DFT results

Within r2SCAN, a random solid solution of SrSn<sub>0.875</sub>Hf<sub>0.125</sub>O<sub>3</sub> (space group #140) (remark: The cell didn't keep the structure that is given, since the atoms of one kind of site moved 0.32 Å together, so its values are those of a distorted form) is found to have a V/N of 13.3 A^3/atom. Within r²SCAN with spin–orbit coupling, Cu<sub>2</sub>Ga<sub>2</sub>Te<sub>3</sub>S (space group #5) (remark: The undoped crystal's own electrons and holes change the coefficient by 10 μV/K or more up to 10¹⁸ per cm³ at 900 K, and the second set's often at heavier doping and lower temperature too. Those values hang on the gap, and on giving electrons and holes the same relaxation time. r2SCAN usually makes a gap too narrow. HSE06 gives these bands a gap of 1.36 eV) is found to have a Seebeck coefficient S of the undoped material in its most conductive direction at 600 K of -506 uV/K, a Seebeck coefficient S of the undoped material in its most conductive direction at 900 K of -331 uV/K, a Seebeck coefficient S of the undoped material at 600 K along the axis of second-highest conductivity of -383 uV/K, a Seebeck coefficient S of the undoped material at 900 K along the axis of second-highest conductivity of -250 uV/K, a Seebeck coefficient S of the undoped material at 600 K along the principal axis of lowest conductivity of -199 uV/K and a Seebeck coefficient S of the undoped material at 900 K along the principal axis of lowest conductivity of -107 uV/K.